| crystal | symmetry | system | functional | remark | magnetization M [Bohr magnetons per atom] |
|---|---|---|---|---|---|
| SrCuO2 | P4/mmm | on the lattice of CaCuO2 | PBEsol+D4 | - | 0.00 |
| MoHfO4 | Cmmm, no. 65 | - | DFT-PBEsol | - | 0.33 |
| AmCl3·6H2O | P2/c, no. 13 | - | r2SCAN+rVV10 | - | 0.27 |
| BaRuF5 | P212121 | - | r2SCAN+U | the magnetic order is undecided | 0.14 |
| WRh2O7 | P2_1/c, no. 14 | - | r2SCAN+rVV10 | the magnetic order is undecided | 0.16 |
| C4H12Br4FeAs | F-43m | at 2 GPa | HSE06+D3 | - | 0.23 |
| K2SnSe3 | P-1 | - | DFT (r2SCAN) | - | 0.00 |
| CoSr5P4 | P2_1, no. 4 | - | DFT (r2SCAN) | - | 0.00 |
| Al2Ir3Mn | P-3m1, no. 164 | at a pressure of 10 GPa | vdW-DF-C09 | - | 0.67 |
| triiron boride | Pnma, no. 62 | uniaxial strain ∥ [001]: +1% | hybrid DFT (HSE06) | - | 1.99 |
| NpSc2K2O6 | C2/m, no. 12 | - | DFT (r2SCAN) | - | 0.00 |
| cubic Laves phase Cr2Nb | - | - | B3LYP | - | 0.00 |
| NiCrAs2 | Pnnm, no. 58 | - | DFT (r2SCAN) | - | 0.00 |
| PtPd2Co | P4/mmm, no. 123 | - | DFT (r2SCAN) | - | 0.74 |
| Tl3PaF8 | Pm-3m | - | DFT (r2SCAN) | - | 0.00 |
| Al8Ir2W | Immm, no. 71 | - | DFT (r2SCAN) | - | 0.00 |